DFT results

DFT (LDA) run on Ag2Al2Se3Te in C2 finished: unit cell volume = 396.2 Å³, number of formula units Z = 2
DFT-r2SCAN run on SrIn5Pd2 in Immm finished: unit cell volume = 377.9 Å³, number of formula units Z = 2, volume per atom = 23.62 Å³
optB88-vdW run on GaAlSb2 in P-4m2 finished: unit cell volume = 121.2 Å³, number of formula units Z = 1
r2SCAN+rVV10 run on monoclinic GaS2Tl in C2/c finished: unit cell volume = 1575 Å³, number of formula units Z = 16
DFT-HSE06 run on C3GaNSi3 in Pm finished: unit cell volume (Z = 1) = 83.83 Å³
DFT-r2SCAN run on Mg2Pb in Pnma finished: unit cell volume (12 atoms) = 296.8 Å³
DFT-r2SCAN run on Mo-Ni compound MoNi3 in Pm-3n finished: unit cell volume = 94.00 Å³, number of formula units Z = 2, volume per atom = 11.75 Å³
DFT-PBEsol run on Cu2NaPSSe3 in Cm finished: unit cell volume = 333.2 Å³, number of formula units Z = 2
DFT-r2SCAN run on Ag2HgS4Si in Pmn2_1 finished: unit cell volume (16 atoms) = 358.1 Å³
DFT-r2SCAN run on Sc3SeTe in P2_1/m finished: unit cell volume (Z = 2) = 226.7 Å³
DFT-PBEsol run on rubidium hafnium fluoride (Rb2HfF6) in Fm-3m finished: unit cell volume = 678.0 Å³, number of formula units Z = 4
HISS run on δ-Al3Ni2 finished: unit cell volume (5 atoms) = 66.75 Å³, volume per atom = 13.35 Å³